NiPd3 (space group Pm-3m), (111) surface by r2SCAN => work function 4.9 eV
YGaGe (space group P3m1), (11-20) surface, 10.3 Å film by WC (remark: doubtful: the cell's symmetry or starting geometry may have kept it from a lower structure) => work function 4.1 eV
MgRhZn (space group I4/mmm), (001) slab, 6.8 Å thick layer by PBEsol => work function 3.9 eV
GaCr4S8 (space group F-43m), (311) slab, S (out of 3 S) termination above S, Ga and 2 Cr by r2SCAN => work function 5.8 eV
MgZrZn2 (space group Fm-3m), (110) slab, 11.5 Å thick layer by r2SCAN+D3(BJ) => work function 4.4 eV
Mo8P5 (space group Pm), (10-1) slab, half a layer of P termination above Mo by r2SCAN => work function 4.4 eV
MnZn2 (space group Fd-3m), (311) surface by r2SCAN => work function 4.3 eV
V3Mo, thin film exposing the (100) face, approx. thickness: 9 Å, orientation: {100} (parent cubic basis) by HISS => work function 3.6 eV
Rh8In (space group I4/mmm), (110) surface, 11.5 Å film by PBEsol => work function 5.1 eV
MgAg2In (space group Fm-3m), (100) slab, MgIn termination above 2 Ag by r2SCAN => work function 3.9 eV
PdIn2 (space group Fm-3m), (211) slab by r2SCAN => work function 4.0 eV
PtGa5 (space group I4/mcm), (100) slab by r2SCAN => work function 4.5 eV
Zr8O3N (space group P2/m), (120) slab by r2SCAN => work function 3.2 eV
Na3Ga3Se4Te2, sheet by PBEsol (remark: doubtful) => work function 5.1 eV
delafossite silver nickelate (space group R-3m), (10-11) slab, half a layer of O termination above Ni by r2SCAN => work function 5.4 eV
AuAg4In, thin film exposing the (100) face, thickness ≈ 13 Å, indices referred to the ordered cell, Ni substituted for the outermost Ag by r2SCAN => work function 4.6 eV
FePt3Ga (space group C2/c), (010) slab, 14.5 Å thick layer by HSEsol => work function 5.3 eV
cubic Laves phase erbium dialuminide, (100) slab, half a layer of Er termination above 2 Al by r2SCAN => work function 3.4 eV
LiSrCu (space group Pnma), (001) slab by r2SCAN => work function 2.5 eV
RhPt3 (space group R-3m), (11-20) slab, 8.2 Å thick layer by r2SCAN => work function 5.3 eV
Nb4Rh (space group R-3m), (0001) surface, 13.8 Å film by HSE06 => work function 3.8 eV
SrAlGe (space group P-6m2), (11-22) slab by r2SCAN => work function 3.5 eV
A15 Nb3Ir, (321) slab by r2SCAN => work function 3.9 eV
SmAu4Si2 (space group Cmmm), (041) slab by r2SCAN => work function 4.4 eV